First-principles data

When cubic boron monophosphide (sheared by +1.12% between the [110] and [001] axes) is calculated with r2SCAN+D4, the hole effective mass (harmonic mean over directions) is 0.267 m_0, the E(ε) − E(0) is 0.906 meV/atom and the τ is 2.273 GPa. When K$_2$TcOF$_4$ (P4/mmm) is calculated with DFT-HSE06, the formation enthalpy is -2.55 eV atom⁻¹.